Simulation summary

[GGA-PBEsol] ordered W0.5Mo0.5Rh (space group P4/mmm, No. 123): resistivity times mean free path, ρλ (mean over directions) = 7.500 10⁻¹⁶ Ω m², resistivity times mean free path, ρλ (in the basal plane) = 6.981 10⁻¹⁶ Ω m², resistivity times mean free path, ρλ (along c) = 8.810 10⁻¹⁶ Ω m², Poisson's ratio (Hill average) = 0.270, longitudinal speed of sound in a polycrystal = 6.160 km/s, transverse speed of sound in a polycrystal = 3.457 km/s
[r²SCAN] Al6Ca10Ge9(01-12) surface (space group R-3m, No. 166), Al termination above Ge, from the bulk band edges: surface electron affinity = 3.28 eV
[r²SCAN] La2RuB10 (space group Pbam): reflectance (450 nm) = 38 %, reflectance (550 nm) = 38 %, reflectance (633 nm) = 39 %, reflectance (650 nm) = 39 %
[r2SCAN+rVV10] C10H10Fe2O6Se2Sn (space group P-1, No. 2): mean Bader basin volume (Fe) = 10.0 Å³, mean Bader basin volume (Sn) = 19.1 Å³, mean Bader basin volume (H) = 6.9 Å³, mean Bader basin volume (C) = 11.5 Å³, mean Bader basin volume (O) = 19.9 Å³, mean Bader basin volume (Se) = 26.8 Å³
[r²SCAN] Mn2AlO6, (10-10) film, about 8 Å thick (on the ordered crystal's own axes), with Fe for the outermost Mn (remark: doubtful): work function = 6.82 eV
[r2SCAN+rVV10] CH6BeBr3P (space group Pc, No. 7): mean Bader charge (Be) = 1.69 e, mean Bader charge (C) = -0.77 e, mean Bader charge (P) = 2.67 e, mean Bader charge (H) = -0.19 e, mean Bader charge (Br) = -0.82 e
[r²SCAN] NbNi9Al2 (space group P4/mmm): formation energy = -0.39 eV per atom
[r2SCAN+rVV10] AgSn4Te5 (space group I4/mmm, No. 139): computed band gap = 0.00 eV
[vdW-DF-C09] CrPt3Si4Y2 (space group P-4m2, No. 115) (remark: doubtful: it includes the strain energy of another functional's geometry): formation energy = -0.96 eV per atom
[r2SCAN with HSE06 band edges] Ag2HgS4Si (space group I-42m, No. 121), H_i center (remark: further charges may be stable): transition level above valence band (+1/-1) = 1.49 eV, transition level below conduction band (+1/-1) = 0.04 eV
[r²SCAN] ScRuZn (space group Imma): mean Bader basin volume (Sc) = 11.5 Å³, mean Bader basin volume (Ru) = 21.8 Å³, mean Bader basin volume (Zn) = 15.1 Å³
[r²SCAN] As4CoRu (space group P2/m, No. 10): electrons per atom (filled shells, Co 3d) = 7.9, band centre from the valence band top (filled shells, Co 3d) = -2.02 eV, electrons per atom (filled shells, Ru 4d) = 7.3, band centre from the valence band top (filled shells, Ru 4d) = -2.82 eV, electrons per atom (filled shells, As 4s) = 1.7, band centre from the valence band top (filled shells, As 4s) = -11.31 eV